O3SiZn [R32, #155]
functional: DFT-PBEsol
cell volume (hexagonal axes, Z = 6): 266.3 Å³

PbAl2TiO6 [P-3m1]
functional: PBE+D3(BJ)
unit cell volume: 113.3 Å³
number of formula units Z: 1
volume per atom: 11.33 Å³

FeNi4PdSb [P4/mmm]
functional: DFT-PBEsol
conventional cell volume (Z = 1): 93.40 Å³

Y3Fe3Ge2Si [P63/mmc]
functional: DFT-PBE
volume of the unit cell: 337.7 Å³
number of formula units Z: 2

CdZnTe2 [Pmc21]
functional: OFR2
unit-cell volume: 247.2 Å³
number of formula units Z: 2

Nb4Ni4SiGe3 [I4mm]
functional: DFT-r2SCAN
unit cell volume (24 atoms): 337.4 Å³

I3Li7O2 [I4/mmm, #139]
functional: PET-OMat-S (machine-learned potential)
cell volume V: 418.9 Å³
number of formula units Z: 2
volume per atom: 17.46 Å³

ScGaAl2N4 [P-42m]
functional: SevenNet-0+D3(BJ) (machine-learned potential)
unit cell volume: 93.08 Å³
number of formula units Z: 1